Computed values

When CuAlO2 in I-4m2 is calculated with HSE06, the conventional cell volume is 101.0 Å³ and the number of formula units Z is 2.